Simulation summary

C$_{16}$H$_{16}$N$_{2}$O (P$\bar{1}$) | r2SCAN+rVV10 | enthalpy of formation -0.04 eV per atom
Be1 Bi18 C1 In4 Zr30 (P$\bar{3}$1m) | r²SCAN | net magnetic moment μ 0.00 μB per atom